crystal & space group & method & result \\
\hline
Gd3CuGeS7 & P63 & r²SCAN & molar heat capacity at constant volume at 50 K 77 J/(mol K); molar heat capacity at constant volume at 100 K 166 J/(mol K); molar heat capacity at constant volume at 200 K 246 J/(mol K); molar heat capacity at constant volume at 298 K 272 J/(mol K); molar heat capacity at constant volume at 600 K 292 J/(mol K); molar heat capacity at constant volume at 1000 K 296 J/(mol K) \\
NbVCP & P63mc & r²SCAN & energy above the convex hull 49 meV per atom; atomization energy per atom 6.33 eV atom⁻¹; total DOS at the Fermi energy 0.40 per eV per atom; bare Sommerfeld coefficient 3.76 mJ/(mol K²); theoretical density 6.28 g/cm^3 \\